First-principles data

crystal  symmetry  functional  result
Al$_{4}$Sb$_{3}$Bi  Pmm2, no. 25  r²SCAN  cell volume (Z = 1) 241.3 Å³; volume per atom 30.16 Å³
Mn$_{2}$Ir$_{4}$GaAl  P4/mmm, no. 123  GGA-PBEsol  cell volume (8 atoms) 108.1 Å³
CsRb$_{3}$Ca$_{2}$H$_{8}$  Amm2, no. 38  HSE06  cell volume (28 atoms) 614.9 Å³
Cd$_{3}$InS$_{4}$  I$\bar{4}$2m, no. 121  GGA-PBEsol  cell volume (16 atoms) 412.5 Å³; volume per atom 25.78 Å³
TiCoGe  P31m, no. 157  GGA-PBE  cell volume (Z = 3) 124.0 Å³
Cd$_{3}$Pb  Pm$\bar{3}$m, no. 221  GGA-PBEsol  cell volume (4 atoms) 94.98 Å³; volume per atom 23.74 Å³
ilmenite-type CoMnO$_{3}$  -  r²SCAN+U  cell volume (hexagonal axes, Z = 6) 290.7 Å³
body-centered cubic vanadium metal  -  PET-OMAD-S (machine-learned potential)  cell volume (2 atoms) 25.88 Å³
Mg$_{3}$ZnO$_{4}$  P4/mmm, no. 123  rigid-ion Morse (force field)  cell volume 75.28 Å³; number of atoms in the cell 8; volume per atom 9.410 Å³
ZrPt3Se8  C2/m  PBE+D3(BJ)  cell volume (24 atoms) 512.3 Å³
Ba3SrNb2O9  P-3m1  r²SCAN  cell volume 234.9 Å³; number of atoms in the cell 15; volume per atom 15.66 Å³
Sn$_{3}$GeC$_{4}$  Cm, no. 8  r²SCAN  cell volume 337.7 Å³; number of formula units Z 2; volume per atom 21.11 Å³
TaWMo$_{2}$Co$_{12}$  P$\bar{6}$m2, no. 187  EAM (force field)  cell volume (16 atoms) 194.7 Å³
SnAsTe3  R3m  r²SCAN  cell volume (hexagonal axes, Z = 3) 464.2 Å³
Ga$_{8}$GeAs$_{6}$Te  F$\bar{4}$3m, no. 216  r²SCAN  cell volume (Z = 4) 1514 Å³
Ac$_{2}$CoGaO$_{6}$  Fm$\bar{3}$m, no. 225  r²SCAN+U  cell volume 474.8 Å³; number of formula units Z 4